Calculated properties

[SevenNet-0 (machine-learned potential)] YSc2AlInN5 in No. 12: conventional cell volume (Z = 4) = 475.8 Å³, volume per atom = 11.89 Å³
[HSE12s] Nb6PtAl in No. 200: conventional cell volume = 136.8 Å³, number of formula units Z = 1
[GGA-PBE] NiO in Fm-3m: conventional cell volume = 73.76 Å³, number of formula units Z = 4
[r2SCAN meta-GGA] Cs2BaP2O7 in No. 5: conventional cell volume (Z = 2) = 450.2 Å³
[GGA-PBEsol] Y2Ag in No. 140: conventional cell volume = 317.0 Å³, number of atoms in the cell = 12
[GGA-PBEsol] CeMnFeGe2 in No. 119: conventional cell volume (Z = 2) = 162.8 Å³, volume per atom = 16.29 Å³
[GFN1-xTB (tight binding)] ordered AlP0.5As0.5 in No. 160: conventional cell volume (hexagonal axes) = 257.3 Å³, number of atoms in the cell = 12
[r²SCAN+rVV10] LiBi3O6 in No. 146: conventional cell volume (hexagonal axes, Z = 3) = 415.2 Å³
[CHGNet 0.3.0 (machine-learned potential)] K2PdSe2 in No. 71: conventional cell volume (10 atoms) = 286.4 Å³
[r2SCAN meta-GGA] LiSrCuF6 in No. 149: conventional cell volume (9 atoms) = 117.9 Å³
[GGA-PBEsol] ScIn2S4 in Imma: conventional cell volume (Z = 4) = 640.0 Å³, volume per atom = 22.86 Å³
[PET-OMAD-S (machine-learned potential)] MoTi2N3 in No. 139: conventional cell volume = 114.1 Å³, number of formula units Z = 2, volume per atom = 9.509 Å³